DFT results

We ran r²SCAN on Ti₈MnGe₂ (Immm) and found that its elastic constant C44 is 45.8 GPa, its elastic constant C55 is 75.9 GPa and its elastic constant C66 is 66.1 GPa.
When ZnFeRhO4 (Imma) is calculated with r²SCAN+U, the elastic constant C44 is 64.8 GPa, the elastic constant C55 is 60.6 GPa and the elastic constant C66 is 51.7 GPa.
When HfNi2Zn3 (P6/mmm) is calculated with r²SCAN, the elastic constant C11 is 250 GPa, the elastic constant C12 is 114 GPa, the elastic constant C13 is 95.8 GPa, the elastic constant C33 is 273 GPa and the elastic constant C44 is 67.7 GPa.
When Cd₂BeO₃ (Cmc2₁) is calculated with r²SCAN, the elastic constant C11 is 204 GPa, the elastic constant C12 is 113 GPa, the elastic constant C13 is 102 GPa, the elastic constant C22 is 200 GPa, the elastic constant C23 is 117 GPa and the elastic constant C33 is 181 GPa.